## DyNi4Si (dysprosium nickel silicide) [Cmmm]
r²SCAN results
average atomic basin volume of dysprosium from Bader analysis: 14.9 Å3
average atomic basin volume of nickel from Bader analysis: 12.8 Å3
average atomic basin volume of silicon from Bader analysis: 13.1 Å3

## OsSi(110) (P213) on an AlP(110) (F-43m) substrate
r2SCAN+rVV10 with HSE06 band edges results
valence-band edge of OsSi above that of AlP: 1.67 eV
conduction-band edge of OsSi above that of AlP: 0.20 eV

## KCeTeBr2 [Cmcm]
r2SCAN+rVV10 shifted to the HSE06 gap results
refractive index along the a axis at 589 nm: 2.20
RI at 589 nm (along b): 1.95
real part of the refractive index for E ∥ c at 589 nm: 2.19

## Sr4Pd3Si (strontium palladium silicide) [Pmm2]
r²SCAN results
calculated Eg: 0.0 eV

## KBaLaBr6 (potassium barium lanthanum bromide) [P-31c]
r2SCAN+rVV10 shifted to the HSE06 gap results
direct-transition absorption onset at α = 1 × 10⁴ cm⁻¹: 5.75 eV
calculated energy difference ΔE (absorption onset minus band gap): 0.19 eV
direct-transition absorption onset at α = 10 × 10⁴ cm⁻¹: 5.89 eV
589 nm absorption coefficient due to k-conserving transitions: 0.00 per μm
limiting efficiency of a 0.5-micrometre-thick solar cell based on the direct absorption spectrum: 0.0 %

## MgSnAsP [Cc], at 300 K
r2SCAN+rVV10 results
lattice thermal conductivity κL in the a direction: 12 W/mK
LTC along the b-axis: 11 W/mK
lattice thermal conductivity along the c axis: 14 W/mK

## VSn [P6/mmm]
SevenNet-l3i5 (machine-learned potential) results
cell volume per atom: 20 A^3/atom

## Ir2HfSi (iridium hafnium silicide) [Cmcm]
r²SCAN results
magnetization M: 0.0 μB per atom

## intermetallic PtMn [P4/mmm], Ag substituting for Mn, 1 in 16
r²SCAN results
length of lattice vector a: 2.848 angstrom
c-axis length: 3.668 angstrom
average bond length at the dopant site (12 nearest neighbors): 2.793 angstrom
per-atom volume change ΔV/V0: 0.671 %

## In2AlAs3 (indium aluminum arsenide) [I-4m2]
r2SCAN + spin-orbit coupling results
remark: The undoped crystal's own electrons and holes change the coefficient by 10 μV/K or more up to 10¹⁸ per cm³ at 900 K, and the second set's often at heavier doping and lower temperature too. Those values hang on the gap, and on giving electrons and holes the same relaxation time. r2SCAN usually makes a gap too narrow. HSE06 gives these bands a gap of 1.03 eV
Seebeck coefficient Sa of the undoped material at 600 K: -483 μV K⁻¹
Seebeck coefficient Sa of the undoped material at 900 K: -318 μV K⁻¹
intrinsic c-axis thermopower at 600 K: -484 μV K⁻¹
intrinsic c-axis thermopower at 900 K: -308 μV K⁻¹

## NaAl5Ti2O12 (sodium aluminum titanium oxide) [Pbam], (010) surface plane, outermost layer a half-occupied layer of NaAl, subsurface O, from the bulk band edges
HSE results
surface ionization potential (IP): 6.9 eV

## amorphous HfAl2O5, Co on Al's site, mean over sites
HSE results
remark: this method missed its lab check; a learned potential made the glass
vertical charge transition level above the VBM, charge +1 to 0: 1.86 eV
vertical (Franck–Condon) +1 → 0 transition level below the CBM: 3.87 eV
vertical charge transition level above the VBM, charge 0 to -1: 3.97 eV
vertical (Franck–Condon) 0 → -1 transition level below the CBM: 1.76 eV
vertical charge transition level above the VBM, charge -1 to 0: 1.11 eV
vertical (Franck–Condon) -1 → 0 transition level below the CBM: 4.63 eV